DFT results

Formula; Symmetry; Method; Remark; Result
KBa2Ag3Te6; Pmmn; r²SCAN+rVV10; -; "cell volume (24 atoms) 735.4 Å³; volume per atom 30.64 Å³"
TlTaBr6Cl2; P-1; r²SCAN+rVV10; -; "cell volume 297.0 Å³; number of formula units Z 1; volume per atom 29.70 Å³"
YScCoNi; Pmc21; SevenNet-0 (machine-learned potential); doubtful: it relaxed to a cell whose proportions differ from the given one's by over 8%; cell volume (8 atoms) 147.4 Å³
rock-salt InAs; Fm-3m; GGA-PBE; -; "cell volume 190.2 Å³; number of formula units Z 4"
indium triiodide; R-3; HSEsol; -; "cell volume (hexagonal axes) 955.2 Å³; number of formula units Z 6"
NbMo3N4; P63mc; r²SCAN; -; "cell volume 163.7 Å³; number of formula units Z 2"
BaPt2Cd2; I4/mmm; GGA-PBE; -; "cell volume (10 atoms) 244.6 Å³; volume per atom 24.46 Å³"
MoPt2Cu; Pmmm; r²SCAN; -; "cell volume 57.52 Å³; number of atoms in the cell 4; volume per atom 14.38 Å³"
BaSrZrPbO6; Pmmm; MACE-MPA-0 (machine-learned potential); -; "cell volume (Z = 1) 155.8 Å³; volume per atom 15.58 Å³"
CuSi4P3; R3m; r²SCAN; -; "cell volume (hexagonal axes, Z = 3) 439.7 Å³; volume per atom 18.32 Å³"
L12 Co3Pd; -; r²SCAN; -; "cell volume (Z = 1) 48.00 Å³; volume per atom 12.00 Å³"
AlGaSe2; Cm; DFT-LDA; -; "cell volume 568.9 Å³; number of formula units Z 6; volume per atom 23.70 Å³"
SrInAlSe4; P4/nbm; MACE-MPA-0 (machine-learned potential); -; "cell volume 416.6 Å³; number of atoms in the cell 14"
Rb2Cs2PCl; R-3m; DFT-LDA; -; "cell volume (hexagonal axes) 746.2 Å³; number of formula units Z 3; volume per atom 41.45 Å³"
SiC3; P-4m2; GGA-PBEsol; -; cell volume (4 atoms) 31.79 Å³
NbO2Cl; Pnma; PBE+D3; -; "cell volume 296.2 Å³; number of atoms in the cell 16"